DFT results

Formula	Symmetry	Functional	Result
CsSrAs	#129	r²SCAN+rVV10	unit cell volume 242.9 Å³; number of formula units Z 2
Sc4ZrAu5	R-3m	r2SCAN	unit cell volume (hexagonal axes, 30 atoms) 585.3 Å³; volume per atom 19.51 Å³
Hf3Zr2CN4	I4mm	r2SCAN	unit cell volume (Z = 2) 239.6 Å³; volume per atom 11.98 Å³
AgCuAl2	Cmme	r²SCAN+SOC	unit cell volume (Z = 4) 237.1 Å³; volume per atom 14.82 Å³
Mg2SiGeSe6	R3	vdW-DF-cx	unit cell volume (hexagonal axes) 675.8 Å³; number of formula units Z 3
Cu2CdPbS2Se2	#5	r2SCAN	unit cell volume (16 atoms) 379.0 Å³
Ca3Hg2Se5	#119	r²SCAN+rVV10	unit cell volume (Z = 2) 647.8 Å³
Ba6NiAg3	#14	r2SCAN	unit cell volume (20 atoms) 837.0 Å³; volume per atom 41.85 Å³